Calculated properties

Compound & Symmetry & Functional & Result \\
\hline
HfSrN$_{2}$ & P4/nmm & r2SCAN & Cv (T = 50 K) 20.4 J/(mol K); Cv (T = 100 K) 44.4 J/(mol K); Cv (T = 200 K) 68.4 J/(mol K); Cv (T = 298 K) 80.8 J/(mol K); Cv (T = 600 K) 93.6 J/(mol K); Cv (T = 1000 K) 97.6 J/(mol K) \\
Nb$_{5}$Si$_{3}$ & I4/mcm & r2SCAN & vibrational entropy at 50 K 8.8 J/(mol K); vibrational entropy at 100 K 48.0 J/(mol K); vibrational entropy at 200 K 135.2 J/(mol K); vibrational entropy at 298 K 201.6 J/(mol K); vibrational entropy at 600 K 332.0 J/(mol K); vibrational entropy at 1000 K 432.0 J/(mol K) \\
half-Heusler BiPdHo & - & r2SCAN & Cv (T = 50 K) 37.2 J/(mol K); Cv (T = 100 K) 61.2 J/(mol K); Cv (T = 200 K) 71.1 J/(mol K); Cv (T = 298 K) 73.2 J/(mol K); Cv (T = 600 K) 74.4 J/(mol K); Cv (T = 1000 K) 74.7 J/(mol K) \\
CrMo$_{3}$ & Fm-3m & r2SCAN & hull distance 116 meV atom⁻¹; cohesive energy per atom 4.98 eV/atom; electronic density of states at the Fermi level N(E$_{F}$) 0.48 per eV per atom; band value of the electronic specific heat coefficient 4.56 mJ/(mol K²); ρ 9.56 g/cc \\
Ca$_{3}$GeN$_{3}$ & R-3 & r2SCAN & vibrational entropy at 50 K 6.3 J/(mol K); vibrational entropy at 100 K 31.5 J/(mol K); vibrational entropy at 200 K 93.1 J/(mol K); vibrational entropy at 298 K 144.9 J/(mol K); vibrational entropy at 600 K 253.4 J/(mol K); vibrational entropy at 1000 K 339.5 J/(mol K) \\
Fe$_{2}$RhNiMg$_{4}$Sb$_{4}$ & I222 & PBEsol+DMFT & Sommerfeld constant 61.13 mJ/(mol K²) \\
WPd4 & I4/m & PBEsol+DMFT & Sommerfeld constant 9.705 mJ/(mol K²) \\
Au$_{6}$MgCa$_{2}$ & P-3m1 & r2SCAN & hull distance 69 meV atom⁻¹; cohesive energy per atom 3.54 eV/atom; electronic density of states at the Fermi level N(E$_{F}$) 0.31 per eV per atom; band value of the electronic specific heat coefficient 6.48 mJ/(mol K²); ρ 11.45 g/cc; ΔH$_{f}$ (incl. SOC) -0.609 eV/atom \\
RhNi6Au & P4/mmm & PBEsol+DMFT & Sommerfeld constant 74.480 mJ/(mol K²) \\
ordered Hf$_{0.5}$Ti$_{0.5}$Mo$_{7}$ & Cmmm & r2SCAN & hull distance 31 meV atom⁻¹; cohesive energy per atom 5.67 eV/atom; electronic density of states at the Fermi level N(E$_{F}$) 0.49 per eV per atom; band value of the electronic specific heat coefficient 9.20 mJ/(mol K²); ρ 10.25 g/cc; ΔH$_{f}$ (incl. SOC) -0.050 eV/atom \\
LaPt2GaSi & P4/nmm & r2SCAN & hull distance 31 meV atom⁻¹; cohesive energy per atom 5.68 eV/atom; electronic density of states at the Fermi level N(E$_{F}$) 0.50 per eV per atom; band value of the electronic specific heat coefficient 5.90 mJ/(mol K²); ρ 11 g/cc; ΔH$_{f}$ (incl. SOC) -1.109 eV/atom \\
ZrNi2Cd3 & P6/mmm & PBEsol+DMFT & Sommerfeld constant 13.596 mJ/(mol K²) \\
Re$_{2}$Lu & P6$_{3}$/mmc & r2SCAN & Cv (T = 50 K) 27.9 J/(mol K); Cv (T = 100 K) 55.8 J/(mol K); Cv (T = 200 K) 69.3 J/(mol K); Cv (T = 298 K) 72.3 J/(mol K); Cv (T = 600 K) 74.1 J/(mol K); Cv (T = 1000 K) 74.7 J/(mol K) \\
GaCdAsS & R3m & r2SCAN & vibrational entropy at 50 K 19.2 J/(mol K); vibrational entropy at 100 K 50.0 J/(mol K); vibrational entropy at 200 K 101.2 J/(mol K); vibrational entropy at 298 K 136.8 J/(mol K); vibrational entropy at 600 K 203.6 J/(mol K); vibrational entropy at 1000 K 254.0 J/(mol K) \\
Ir$_{3}$Ru$_{2}$ & C2/c & r2SCAN & hull distance 17 meV atom⁻¹; cohesive energy per atom 6.82 eV/atom; electronic density of states at the Fermi level N(E$_{F}$) 0.92 per eV per atom; band value of the electronic specific heat coefficient 10.90 mJ/(mol K²); ρ 18.57 g/cc; ΔH$_{f}$ (incl. SOC) -0.037 eV/atom \\
ordered V$_{2}$Ga$_{2.5}$Al$_{0.5}$ & P4/m & r2SCAN & hull distance 64 meV atom⁻¹; cohesive energy per atom 3.89 eV/atom; electronic density of states at the Fermi level N(E$_{F}$) 0.47 per eV per atom; band value of the electronic specific heat coefficient 5.55 mJ/(mol K²); ρ 6.70 g/cc \\
Hf6CrIn2 & P-62m & r2SCAN & hull distance 49 meV atom⁻¹; cohesive energy per atom 5.28 eV/atom; electronic density of states at the Fermi level N(E$_{F}$) 0.80 per eV per atom; band value of the electronic specific heat coefficient 17.01 mJ/(mol K²); ρ 11.68 g/cc; ΔH$_{f}$ (incl. SOC) -0.119 eV/atom \\
MgBeSn2As4 & I-4 & PBEsol & lowest optical phonon frequency at Γ (imaginary shown as negative) 64.00 cm-1; α$_{V}$/3 (300 K) 4.590 10⁻⁶/K; Grüneisen parameter at room temperature 0.528; heat capacity at constant pressure (300 K) 181.36 J/(mol K); entropy at 298.15 K 261.36 J/(mol K) \\
In$_{2}$Cu$_{2}$Rh$_{2}$ZrHf & P-4m2 & r2SCAN & hull distance 67 meV atom⁻¹; cohesive energy per atom 4.95 eV/atom; electronic density of states at the Fermi level N(E$_{F}$) 0.60 per eV per atom; band value of the electronic specific heat coefficient 11.28 mJ/(mol K²); ρ 10.38 g/cc; ΔH$_{f}$ (incl. SOC) -0.509 eV/atom \\
Sn$_{3}$GaZr$_{5}$ & P6$_{3}$/mcm & r2SCAN & hull distance 0.0 meV atom⁻¹; cohesive energy per atom 5.29 eV/atom; electronic density of states at the Fermi level N(E$_{F}$) 0.62 per eV per atom; band value of the electronic specific heat coefficient 13.23 mJ/(mol K²); ρ 7.59 g/cc; ΔH$_{f}$ (incl. SOC) -0.727 eV/atom \\
Hf$_{3}$GeN & Cmcm & r2SCAN & hull distance 0.0 meV atom⁻¹; cohesive energy per atom 6.77 eV/atom; electronic density of states at the Fermi level N(E$_{F}$) 0.40 per eV per atom; band value of the electronic specific heat coefficient 4.75 mJ/(mol K²); ρ 12.82 g/cc; ΔH$_{f}$ (incl. SOC) -1.219 eV/atom \\
Au$_{12}$Ag$_{3}$Ti & P4/mmm & r2SCAN & hull distance 35 meV atom⁻¹; cohesive energy per atom 3.50 eV/atom; electronic density of states at the Fermi level N(E$_{F}$) 0.38 per eV per atom; band value of the electronic specific heat coefficient 14.2 mJ/(mol K²); ρ 16.32 g/cc; ΔH$_{f}$ (incl. SOC) -0.109 eV/atom \\
Ti$_{4}$N$_{3}$SO & Cm & PBEsol+DMFT & Sommerfeld constant 11.241 mJ/(mol K²) \\
Ga$_{4}$CuIr$_{3}$ & I4/mmm & r2SCAN & hull distance 91 meV atom⁻¹; cohesive energy per atom 4.92 eV/atom; electronic density of states at the Fermi level N(E$_{F}$) 0.20 per eV per atom; band value of the electronic specific heat coefficient 3.76 mJ/(mol K²); ρ 13.79 g/cc; ΔH$_{f}$ (incl. SOC) -0.317 eV/atom \\